## CuRb₂Cs₃Sb₂ (R3̄m)
r²SCAN+rVV10 shifted to the HSE06 gap results
long-wavelength refractive index: 2.55
high-frequency dielectric constant: 6.48
real refractive index (589 nm): 3.47
long-wavelength birefringence: 0.304
birefringence (λ = 589 nm): 1.049
photon energy at which the direct absorption coefficient reaches 1 μm⁻¹: 1.85 eV

## Nb₃TeI₇ (P3m1)
r²SCAN+rVV10 results
principal EFG component Vzz at the Nb site: -8.84 ×10²¹ V/m²
asymmetry parameter of the electric field gradient at Nb: 0.00
Nb NQCC (absolute value): 68.4 MHz
highest Nb NQR frequency: 11.4 MHz
principal EFG component Vzz at the Te site: -4.72 ×10²¹ V/m²
asymmetry parameter of the electric field gradient at Te: 0.00

## Ga (P1̄)
r²SCAN results
real part of the dielectric constant at a wavelength of 633 nm: -40
ε″(633 nm): 39

## ZnGaInO₄ (P2/m), Zn-on-Ga antisite defect neighboring a Ga vacancy defect, ordered alloy structure
r²SCAN results
remark: v_Ga(-2) can rearrange into a lower defect; v_Ga can rearrange into a lower defect
binding energy for Zn_Ga[-] + Vac_Ga[2-] -> (Zn_Ga–Vac_Ga)[3-] (positive if bound): -0.58 eV

## SrAuSn2 (Cmcm)
SevenNet-0 (machine-learned potential) results
remark: without LO-TO splitting
ω_max(Γ): 161 cm-1

## Fe3Ir (Immm)
r²SCAN results
C44: 58.3 GPa
C55: 129 GPa
C66: 141 GPa

## Cs4Sb2O5 (Cm), neutral Cs vacancy (site 4 of 4), 44-atom cell, from the pure elements
MACE-MPA-0 (machine-learned potential) results
formation energy E_f: 2.03 eV

## BiHSe₂O₆ (Cc), substitutional Pb on the Bi site, in the growth limit that most favours this defect
r²SCAN+rVV10 with HSE06 band edges results
formation energy (charge 0, Fermi level at VBM): 1.09 eV
formation energy (charge -1, Fermi level at VBM): 2.34 eV